Task: estimate the GGA-PBEsol result for Na₃Cl₂Br in P-3m1, No. 164.
Answer: hole mass (harmonic mean over directions) 1.146 m_e

Task: estimate the HSE06+D3(BJ) result for C₂₆H₁₀N₄Se₄ in P-1, No. 2 (remark: doubtful).
Answer: hole mass (harmonic mean over directions) 1.903 m_e